Computed values

At the DFT (r2SCAN) level, Zr2TiO6 in No. 7 shows a total spin moment of 0.00 μB/formula unit.

At the DFT-PBE level, MgTiBeB6 in P6mm shows a total spin moment of 0.00 μB/formula unit.

At the vdW-DF level, CoMn in No. 221 shows a total spin moment of 4.06 μB/formula unit.

According to r2SCAN+U, Na2V(SO4)F3 in No. 2 has a total spin moment of 0.00 μB/formula unit.

At the hybrid DFT (HSE06) level, URhSb in F-43m (remark: other calculations of this phase find no net moment) shows a total spin moment of 2.02 μB/formula unit.

At the hybrid DFT (HSE06) level, LiBa2AgTe2F2 in No. 115 shows a total spin moment of 0.00 μB/formula unit.

At the DFT (r2SCAN) level, HfTi2C2As in P63/mmc shows a total spin moment of 0.00 μB/formula unit.

According to hybrid DFT (HSE06), Mn6Rh5Pd in No. 65 (remark: other calculations of this phase find no net moment) has a total spin moment of 28.50 μB/formula unit.

At the r2SCANh level, CoTeMoO6 in No. 18 (remark: not the ground state) shows a total spin moment of 3.00 μB/formula unit.

At the DFT (r2SCAN) level, Ti5Ta in No. 189 shows a total spin moment of 0.00 μB/formula unit.

At the DFT-PBE level, U2FeSb4 in P-4m2 shows a total spin moment of 0.00 μB/formula unit.

According to DFT (r2SCAN), La2Fe2GeSi3 in No. 38 (remark: the magnetic order is undecided) has a total spin moment of 5.35 μB/formula unit.

According to DFT (r2SCAN), V2ZnC MAX phase has a total spin moment of 0.00 μB/formula unit.

At the DFT (r2SCAN) level, ZrTiN in No. 59 shows a total spin moment of 0.00 μB/formula unit.

At the DFT (r2SCAN) level, HfNbMn2 in No. 139 shows a total spin moment of 0.00 μB/formula unit.

According to DFT (r2SCAN), NiMnSe2 in No. 160 has a total spin moment of 3.1 μB/formula unit.

According to hybrid DFT (HSE06), CuP2O6 in No. 13 has a total spin moment of 0.00 μB/formula unit.

According to rSCAN, Fe7Pd in No. 166 (remark: another spin order may be lower) has a total spin moment of 19.78 μB/formula unit.

According to DFT (r2SCAN), RbC2O4F in No. 26 has a total spin moment of 0.00 μB/formula unit.

According to DFT (r2SCAN), Hf2NbPb in P4/mmm has a total spin moment of 0.00 μB/formula unit.

At the DFT (r2SCAN) level, VOs in No. 221 shows a total spin moment of 0.7 μB/formula unit.

At the DFT (r2SCAN) level, Mn2CoGe2 in No. 12 shows a total spin moment of 7.51 μB/formula unit.

According to DFT-PBEsol, Ti8MoC6Sb2 in No. 8 has a total spin moment of 0.00 μB/formula unit.

At the DFT-PBE level, PdTe2 in P-3m1 shows a total spin moment of 0.00 μB/formula unit.

According to DFT (r2SCAN), Ca3Mn2FeGe3 in No. 59 has a total spin moment of 0.00 μB/formula unit.

At the r2SCAN+rVV10 level, Li3SbO4 in P2/c shows a total spin moment of 0.00 μB/formula unit.

According to vdW-DF-cx, inverse spinel MgFe2O4 in No. 74 has a total spin moment of 0.10 μB/formula unit.

At the DFT (r2SCAN) level, Ni15Cu4Ga in No. 123 shows a total spin moment of 7.90 μB/formula unit.

According to DFT (r2SCAN), PdBe3B2 in No. 44 has a total spin moment of 0.00 μB/formula unit.

At the r2SCAN+rVV10 level, Be2(BH4)F3 in No. 5 shows a total spin moment of 0.00 μB/formula unit.

At the DFT-PBE level, Y5Fe5Cd in No. 63 shows a total spin moment of 0.01 μB/formula unit.

At the DFT (r2SCAN) level, CuHgF4 in I4/mcm shows a total spin moment of 0.00 μB/formula unit.